1. AsAuC (space group #147): r2SCAN+rVV10 net magnetic moment 0.00 μB per formula unit
2. Fe4LiO8Sc (space group #160): DFT-r2SCAN net magnetic moment 10.00 μB per formula unit
3. Ir6MnW (space group #187): DFT-r2SCAN net magnetic moment 0.00 μB per formula unit
4. O3Tc (space group #191): DFT-r2SCAN (remark: the magnetic order is undecided) net magnetic moment 0.47 μB per formula unit
5. AuMnNi2 (space group #139): DFT-r2SCAN net magnetic moment 4.82 μB per formula unit
6. CrB-type GeY: DFT-r2SCAN net magnetic moment 0.00 μB per formula unit
7. Mn3Fe2Co3 (space group Pmm2): rev-vdW-DF2 (remark: doubtful; another spin order may be lower) net magnetic moment 1.27 μB per formula unit
8. Cl6NaPaTl (space group #163): r2SCAN+rVV10 net magnetic moment 1.00 μB per formula unit
9. AlSc5Sn3 (space group #193): DFT-r2SCAN net magnetic moment 0.00 μB per formula unit
10. CoGeMn (space group #107): HISS (remark: doubtful: it relaxed to a cell whose proportions differ from the given one's by over 8%; another spin order may be lower) net magnetic moment 6.0 μB per formula unit
11. BrI4Ta (space group #15): r2SCAN+D4 net magnetic moment 0.00 μB per formula unit
12. Li2C6Te (space group P-3m1): r2SCAN+rVV10 net magnetic moment 0.00 μB per formula unit
13. Ag3Ga5La2 (space group #115): DFT-PBEsol net magnetic moment 0.00 μB per formula unit
14. Al4F16O4 (space group #2): r2SCAN+rVV10 net magnetic moment 0.00 μB per formula unit
15. AsBeCaF (space group #166): DFT-r2SCAN net magnetic moment 0.00 μB per formula unit
16. N3TaY (space group #14): DFT-r2SCAN net magnetic moment 0.00 μB per formula unit
17. CrVO4 (space group Cc): r2SCAN+U net magnetic moment 3.0 μB per formula unit
18. Mo2NRe2 (space group #166): vdW-DF-cx net magnetic moment 0.00 μB per formula unit
19. Co2GeMn (space group #139): rev-vdW-DF2 (remark: another spin order may be lower) net magnetic moment 5.00 μB per formula unit
20. LiMgPd2 (space group #123): DFT-r2SCAN net magnetic moment 0.00 μB per formula unit
21. Ga3Hf5 (space group #193): r2SCAN+rVV10 (remark: the magnetic order is undecided) net magnetic moment 0.77 μB per formula unit
22. Rh3GeBi (space group P-6m2): r2SCAN+rVV10 net magnetic moment 0.00 μB per formula unit
23. GaN3Ra3 (space group #64): DFT-r2SCAN net magnetic moment 0.00 μB per formula unit
24. Au6Ti (space group #62): DFT-r2SCAN net magnetic moment 0.00 μB per formula unit
25. Rh2NbSn (space group I4/mmm): DFT-PBE net magnetic moment 0.00 μB per formula unit
26. MoCrGe4 (space group F222): DFT-PBEsol net magnetic moment 0.00 μB per formula unit
27. IrLaO5Y (space group #62): DFT-r2SCAN (remark: the magnetic order is undecided) net magnetic moment 0.00 μB per formula unit
28. AgNbO4Pd (space group #9): DFT-r2SCAN net magnetic moment 0.00 μB per formula unit
29. Cl2I4Pd (space group #109): DFT-PBE net magnetic moment 0.00 μB per formula unit
30. Nb2Se (space group C2/m): DFT-r2SCAN net magnetic moment 0.00 μB per formula unit
31. AuGeZn (space group #216): DFT-r2SCAN net magnetic moment 0.00 μB per formula unit
32. La2O5Sr2 (space group #15): DFT-r2SCAN net magnetic moment 0.00 μB per formula unit